{"formula": "D022 Pd3Tl", "xc": "DFT (r2SCAN)", "net moment per formula unit [μB]": 0.00}
{"formula": "tetragonal Co2 Ni1 Zr5", "sg": "#140", "xc": "DFT (r2SCAN)", "net moment per formula unit [μB]": 0.00}
{"formula": "tetragonal O6 Ti2 V1", "sg": "#136", "xc": "r2SCAN+U", "net moment per formula unit [μB]": 0.00}
{"formula": "monoclinic La1 Pu1 S4 Th2", "sg": "#10", "xc": "DFT (r2SCAN)", "net moment per formula unit [μB]": 0.00}
{"formula": "hexagonal Ac1 N1 S1 Zn1", "sg": "#186", "xc": "r2SCAN+rVV10", "net moment per formula unit [μB]": 0.00}
{"formula": "orthorhombic Fe2 Mn3 Ni1 Pt2", "sg": "#25", "xc": "DFT-PBEsol", "remark": "another spin order may be lower", "net moment per formula unit [μB]": 12.98}
{"formula": "Ca2BiO2(AsO4)", "sg": "Cmc21", "xc": "DFT (r2SCAN)", "net moment per formula unit [μB]": 0.00}
{"formula": "cubic Hf4 N3", "sg": "#217", "xc": "DFT (r2SCAN)", "net moment per formula unit [μB]": 0.20}
{"formula": "rhombohedral Ba5 O1 S4", "sg": "#166", "xc": "DFT (r2SCAN)", "net moment per formula unit [μB]": 0.00}
{"formula": "Rb2NaFeO3", "sg": "Cmme", "xc": "r2SCAN+U", "net moment per formula unit [μB]": 0.00}
{"formula": "ThIrSn", "sg": "P4/nmm", "xc": "DFT (r2SCAN)", "net moment per formula unit [μB]": 0.89}
{"formula": "LuScCu2Si2", "sg": "P-6m2", "xc": "DFT (r2SCAN)", "net moment per formula unit [μB]": 0.00}
{"formula": "trigonal Ba1 Ir1 O6 Rh1", "sg": "#162", "xc": "SOGGA", "net moment per formula unit [μB]": 0.10}
{"formula": "B2 RuAl", "sg": "#221", "xc": "revPBE", "net moment per formula unit [μB]": 0.00}
{"formula": "monoclinic Ni5 Sn1", "sg": "#12", "xc": "DFT (r2SCAN)", "remark": "the magnetic order is undecided", "net moment per formula unit [μB]": 1.7}
{"formula": "tetragonal Cl4 Pt1 Tl2", "sg": "#123", "xc": "DFT (r2SCAN)", "net moment per formula unit [μB]": 0.00}
{"formula": "monoclinic Ag3 O2 Zn1", "sg": "#11", "xc": "DFT (r2SCAN)", "net moment per formula unit [μB]": 0.00}
{"formula": "monoclinic K3 Li1 Se6 U2", "sg": "#12", "xc": "r2SCAN+rVV10", "net moment per formula unit [μB]": 4.00}
{"formula": "tetragonal Ca1 Cu1 Fe1 Ge2", "sg": "#119", "xc": "DFT-PBEsol", "remark": "not the ground state", "net moment per formula unit [μB]": 2.05}
{"formula": "tetragonal Ga1 Se4 Y5", "sg": "#87", "xc": "r2SCAN+rVV10", "net moment per formula unit [μB]": 0.00}
{"formula": "TaS3", "sg": "Pnma", "xc": "vdW-DF3-opt2", "net moment per formula unit [μB]": 0.00}
{"formula": "orthorhombic Cs1 Hf1 O3 Tl1", "sg": "#40", "xc": "DFT (r2SCAN)", "net moment per formula unit [μB]": 0.00}
{"formula": "rhombohedral Mg1 O3 Te1", "sg": "#148", "xc": "r2SCAN+rVV10", "net moment per formula unit [μB]": 0.00}
{"formula": "9R-BaRuO3", "sg": "R-3m", "xc": "revPBE", "net moment per formula unit [μB]": 0.01}